First-principles data

Q: What does r²SCAN+U give for MnPd2F6 [P4_2/mnm]?
A: The total spin moment per formula unit is 0.00 μB.

Q: What does DFT-PBEsol give for Y2Sc4SiS5 [C2/m]?
A: The magnetic moment per formula unit is 0.00 μB.

Task: estimate the r²SCAN+rVV10 result for Rb2AgVSe4 [Fddd].
Answer: total spin moment 0.00 μB/formula unit

Task: estimate the DFT-PBE result for CePt2Be4 [P4_2/mnm].
Answer: magnetic moment 0.00 μB per formula unit